With r²SCAN, we obtain for Li2ZnSiSe4 (I-4) a mean atomic volume of 22.7 A^3/atom.
Calculations on the scandium rhodium palladium boride ScRh$_2$PdB (P4/mmm) with r²SCAN yield a ratio of absorption cross-section to particle volume for a small sphere suspended in water at wavelengths of 400 to 700 nm of 11 μm²/μm³ and a ratio of absorption cross-section to particle volume for a small sphere suspended in water at wavelengths of 700 to 1350 nm of 2.4 μm²/μm³.
Calculations on holes in Sr2SeS (R-3m) with r²SCAN + SOC yield a maximum S²σ/τ at room temperature of 6.1 ×10¹⁰ W/(m K² s), a maximum S²σ/τ at 600 K of 19 ×10¹⁰ W/(m K² s) and a maximum S²σ/τ at 900 K of 37 ×10¹⁰ W/(m K² s).
Calculations on H$_6$Si$_2$O (P2$_1$2$_1$2$_1$) with r²SCAN+rVV10 yield a hole effective mass along the a axis of 2.7 mₑ, a hole eff. mass (b direction) of 9.3 mₑ and a m*$_h$,∥c of 17 mₑ.
With r²SCAN+rVV10, we obtain for a-La$_{0.5}$Zr$_{0.4}$Hf$_{0.1}$O$_{1.75}$ (remark: a learned potential made the glass) a specific heat capacity in the harmonic approximation at 100 K of 0.166 J/(g K), a specific heat capacity in the harmonic approximation at 150 K of 0.243 J/(g K), a specific heat capacity in the harmonic approximation at 200 K of 0.299 J/(g K), a specific heat capacity in the harmonic approximation at 250 K of 0.338 J/(g K), a specific heat capacity in the harmonic approximation at room temperature of 0.364 J/(g K) and a specific heat capacity in the harmonic approximation at 400 K of 0.397 J/(g K).
Calculations on wolframite-type indium tantalate with r²SCAN+rVV10 yield a calculated largest E$_g$ near the Fermi energy of 4.288 eV and a calculated energy separation between the highest filled and lowest empty states of 4.288 eV.
With r²SCAN, we obtain for Sm2Pt3Ge5 (Ibam) (remark: 4f levels left out) a calculated band gap E$_g$ of 0.00 eV.
Calculations on C$_{18}$H$_{48}$GeSi$_3$Sn (R3) with HSE yield a calculated band gap E$_g$ of 5.48 eV.
Calculations on the Y-Ru-In-Ga compound Y$_3$Ru$_3$InGa$_8$ (Pm$\bar{3}$m) with r²SCAN yield an ε$_2$ at 0.5 eV excluding the intraband (Drude) term of 43, an ε$_2$ at 0.75 eV excluding the intraband (Drude) term of 25, an ε$_2$ at 1 eV excluding the intraband (Drude) term of 16, an ε$_2$ at 1.25 eV excluding the intraband (Drude) term of 19, an ε$_2$ at 1.5 eV excluding the intraband (Drude) term of 24 and an ε$_2$ at 2 eV excluding the intraband (Drude) term of 22.
Calculations on TaRuGa (P-62m) with r²SCAN yield a plasma frequency of 1.97 eV, a root-mean-square Fermi velocity of 3.03 ×10⁵ m/s, a bulk resistivity × electron mean free path of 43.9 ×10⁻¹⁶ Ω m², a lowest free-carrier plasma energy of 1.71 eV, a maximum plasma energy ħω_p of 2.09 eV and a ρλ product along the best axis of 40.5 ×10⁻¹⁶ Ω m².
Calculations on C$_6$H$_{16}$Cl$_2$GeN$_8$ (C2/c) with r²SCAN+rVV10 shifted to the HSE06 gap yield a n(589 nm) nearly ⊥ bc of 1.66, a refractive index (589 nm, 8° from c) of 1.77 and a n (E ∥ b, λ = 589 nm) of 1.90.
Calculations on the La-Al-Sn compound La$_3$AlSn$_3$ (C2/m) with r²SCAN yield an electronic density of states N(E$_F$) with SO coupling of 0.69 per eV per atom.
With r²SCAN, we obtain for Bi2GeO5 (Cm) an electron DOS effective mass of 0.58 mₑ, a conduction band effective density of states N$_c$ at room temperature of 1.1e+19 cm⁻³, a gap to the next-higher conduction band of 1.64 eV, a hole effective mass m$_h$* of 2.7 mₑ, a density of states effective mass of holes of 3.3 mₑ and a N$_v$ at room temperature of 1.5e+20 cm⁻³.
Calculations on chlorine at the sulfur position in hafnium titanium sulfide Hf$_2$TiS$_6$ (C2/m) (site 4i at 0.37 0 0.98, in the growth that favours it most) with r²SCAN+rVV10 with HSE06 band edges (remark: further charges may be stable) yield a ΔE$_f$(q = +1) with the Fermi energy at the VBM of -0.85 eV and a ΔE$_f$(q = 0) with the Fermi energy at the VBM of 0.20 eV.
Calculations on the manganese gold indium telluride MnAuInTe$_3$ (Cmcm) with r²SCAN+rVV10 yield an Au–Te nearest-neighbor distance of 2.64 Å, a Mn–Te nearest-neighbor distance of 2.76 Å and an Au–In nearest-neighbor distance of 2.81 Å.
Calculations on BaSrTe2 (R-3m) (at 600 K) with r²SCAN+rVV10 yield a lattice thermal conductivity of 3.2 W/mK, a k$_L$ (no isotope scattering) of 3.2 W/mK, a lattice contribution to the thermal conductivity with 100 nm grains of 2.6 W/mK, a phonon thermal diffusivity D$_{ph}$ of 3.1 mm²/s, an isochoric heat capacity per unit volume of 1.03 MJ/(m³ K) and a heat-capacity-weighted anharmonic linewidth (% of frequency) of 2.3.
Calculations on ordered Hg$_{0.25}$Cd$_{0.75}$S$_{0.25}$Te$_{0.75}$ (P3m1) with Stillinger-Weber (force field) yield a lowest zone-center optical phonon frequency (negative if imaginary) of 33.89 1/cm.
Calculations on TiRuRhGa (F-43m) (at 300 K) with r²SCAN yield a median phonon MFP for thermal transport of 32 nm, a median v$_g$ of heat-carrying phonons of 2.7 km s⁻¹ and a median lifetime of heat-carrying phonons of 13 ps.
Calculations on the barium calcium platinum antimonide Ba$_2$CaPt$_4$Sb$_3$ (P$\bar{4}$m2) with r²SCAN+rVV10 yield a formation energy from the elements of -0.95 eV per atom.
Calculations on Bi2FeInO6 (R3) with r²SCAN+U yield a modulus of rigidity of 35.8 GPa, a modulus of elasticity in tension of 96.0 GPa, a Poisson's ratio σ of 0.34, a ρ of 8.39 g/cm3, a bulk modulus (K) of 94.5 GPa and a universal anisotropy of 2.4.
Calculations on CoSb2-type rhodium diphosphide with HSE06 + SOC yield an intrinsic Seebeck coefficient at 600 K with DOS scattering of 676 μV/K and an intrinsic Seebeck coefficient at 900 K with DOS scattering of 470 μV/K.
Calculations on Tl5PaSe5 (C2/m) with r²SCAN+rVV10 yield a V$_{zz}$(Pa) of 34.8 ×10²¹ V/m² and an EFG asymmetry parameter η at the Pa site of 0.25.
Calculations on MnSc2CrO6 (P21/c) with r²SCAN+U yield a CBM effective mass of 3.70 mₑ.
With HSE, we obtain for C$_{14}$H$_{15}$ClN$_4$O (P$\bar{1}$) a calculated band gap E$_g$ of 4.05 eV.